DFT results

PBE run on SnPbSSe (space group P3m1) finished: unit cell volume = 116.9 Å³, number of formula units Z = 1, volume per atom = 29.23 Å³
PW91 run on body-centered cubic Ag finished: unit cell volume = 35.96 Å³, number of atoms in the cell = 2
r2SCAN run on intermetallic Y2Ga3 (space group Fdd2) finished: unit cell volume (Z = 8) = 854.8 Å³
r2SCAN run on KVWO6 (space group Cc) finished: unit-cell volume = 537.1 Å³, number of atoms in the cell = 36, volume per atom = 14.92 Å³
PBE run on Al2PAs (space group P-4m2) finished: unit cell volume = 177.7 Å³, number of formula units Z = 2
PBE run on KTaO3 (potassium tantalum oxide) (space group Pm-3m) finished: cell volume V (5 atoms) = 65.37 Å³
mBEEF run on KSe3 (potassium selenide) (space group C2) finished: volume of the unit cell (16 atoms) = 594.7 Å³
r2SCAN run on K2Pd2Sb (potassium palladium antimonide) (space group P4/nmm) finished: unit-cell volume (Z = 2) = 361.5 Å³, volume per atom = 36.15 Å³
r2SCAN+rVV10 run on AuTl3TeO5 (space group P-1) finished: unit cell volume = 342.8 Å³, number of formula units Z = 2, volume per atom = 17.14 Å³
HSE06 run on Rb4TlH5 (space group R-3m) finished: unit-cell volume (hexagonal axes) = 771.4 Å³, number of atoms in the cell = 30
PBEsol run on intermetallic FePt2Pd (space group Pmmm) finished: unit cell volume = 56.56 Å³, number of formula units Z = 1
r2SCAN+rVV10 run on K2PbCr2O8 (potassium lead chromium oxide) (space group R-3m) finished: cell volume (hexagonal axes, 39 atoms) = 571.7 Å³, volume per atom = 14.66 Å³
PBEsol run on MgAlGe (magnesium aluminum germanide) (space group P4/nmm) finished: cell volume = 112.4 Å³, number of atoms in the cell = 6
r2SCAN+rVV10 run on Hf2S5 (space group Cmcm) finished: volume of the conventional unit cell = 657.4 Å³, number of formula units Z = 4
PBE+U run on NaFeBO3 (space group C2/c) finished: unit-cell volume = 260.6 Å³, number of formula units Z = 4
r2SCAN run on LuHfTi2N4 (lutetium hafnium titanium nitride) (space group P2/m) finished: unit cell volume = 87.19 Å³, number of atoms in the cell = 8, volume per atom = 10.90 Å³
PET-OMat-S (machine-learned potential) run on Ca2VPtO6 (calcium vanadium platinum oxide) (space group C2/m) finished: unit cell volume (Z = 2) = 229.2 Å³
r2SCAN run on CrTa11N12 (space group P-62m) finished: cell volume (Z = 1) = 269.5 Å³
PBEsol run on SnGeSi4 (space group P3m1) finished: volume of the unit cell (6 atoms) = 135.8 Å³, volume per atom = 22.64 Å³
PBEsol run on intermetallic YScNi2Al4 (space group Amm2) finished: unit cell volume (16 atoms) = 263.0 Å³, volume per atom = 16.44 Å³
r2SCAN run on Ag2LaGeSb (space group P4/nmm) finished: volume of the unit cell (10 atoms) = 233.1 Å³
LDA run on Rb3KI4 (rubidium potassium iodide) (space group Cmmm) finished: unit cell volume = 683.9 Å³, number of formula units Z = 2
PBE run on Mg4O(SO4)3 (space group P-43m) finished: unit-cell volume = 486.6 Å³, number of formula units Z = 1, volume per atom = 24.33 Å³
MACE-MPA-0 (machine-learned potential) run on intermetallic WCo8 (space group I4/mmm) finished: cell volume V = 202.2 Å³, number of formula units Z = 2